{"compound": "BaGd2PdO5", "space_group": "P4/mbm", "method": "DFT-r2SCAN", "percentage change in lattice constant a for a volume change of 1%": 0.36, "percentage change in lattice constant c for a volume change of 1%": 0.28}
{"compound": "Fe6RhSi", "space_group": "P4/mmm", "method": "DFT-r2SCAN", "mean Bader charge on iron atoms [e]": 0.19, "mean Bader charge on rhodium atoms [e]": -0.81, "mean Bader charge on silicon atoms [e]": -0.33}
{"compound": "Sr2CdAs2", "space_group": "Cmc2_1", "method": "r2SCAN+SOC", "remark": "The undoped crystal's own electrons and holes change the coefficient by 10 μV/K or more up to 10¹⁸ per cm³ at 900 K, and the second set's often at heavier doping and lower temperature too. Those values hang on the gap, and on giving electrons and holes the same relaxation time. r2SCAN usually makes a gap too narrow. HSE06 gives these bands a gap of 1.19 eV", "intrinsic Seebeck coefficient at 600 K [μV/K]": -481, "intrinsic Seebeck coefficient at 900 K [μV/K]": -341}
{"compound": "tetragonal strontium molybdate", "system": "Cl_O", "method": "r2SCAN with HSE06 band edges", "(0/+) charge transition level above the VBM [eV]": 3.43, "(0/+) charge transition level below the CBM [eV]": 1.81}
{"compound": "CaLuO(BO3)", "space_group": "Pnma", "method": "r2SCAN+SOC", "r2SCAN-calculated gap including spin-orbit effects [eV]": 4.66}
{"compound": "Pm-3m TiRu(110) on P-62m SrAs(10-10)", "method": "r2SCAN+rVV10 with HSE06 band edges", "remark": "this method failed a lab check: a barrier's change between two metals on one substrate", "electron Schottky barrier [eV]": -0.06, "hole Schottky barrier [eV]": 0.63}
{"compound": "V2WRu", "space_group": "Fm-3m", "method": "DFT-r2SCAN", "elastic constant C11 [GPa]": 501, "elastic constant C12 [GPa]": 153, "elastic constant C44 [GPa]": 104}
{"compound": "lead germanate", "space_group": "P3", "method": "DFT-PBE", "bulk modulus K [GPa]": 31, "experiment": "bulk modulus = 39.51 GPa (trigonal, single crystal, 298 K, Hill average of single-crystal constants, adiabatic, ultrasonic pulse)"}